Crystal  Space group  System  Theory  (4+/3+) level relative to the valence band maximum [eV]  (4+/3+) level's depth below the conduction band minimum [eV]
ordered Hf0.25Zr0.75O2  I-42m  vacancy on the hafnium sublattice (V_Hf)  DFT-HSE06  1.00  4.83